{"formula": "CdZn4Se4S", "sg": "I-4", "case": "temperature: 300", "xc": "derived from AMSET without the carriers' screening of phonons (r²SCAN's bands fitted to HSE06's, with spin-orbit coupling), and from the phonons' Boltzmann equation (r²SCAN)", "maximum n-type thermoelectric figure of merit at 600 K (κL scaled from 300 K)": 0.065}